Calculated properties

niobium molybdenum nitride (NbMoN2) (#164) by PBE => unit-cell volume 41.89 Å³, number of formula units Z 1
lithium magnesium aluminum fluoride (LiMgAlF6) (#102) by HSE06 => unit-cell volume 182.5 Å³, number of atoms in the cell 18
intermetallic SrCa14Mg (#123) by r2SCAN => unit-cell volume 678.1 Å³, number of atoms in the cell 16
strontium calcium scandium oxide (SrCaSc4O8) (#216) by rigid-ion Morse (force field) => unit-cell volume 781.7 Å³, number of formula units Z 4, volume per atom 13.96 Å³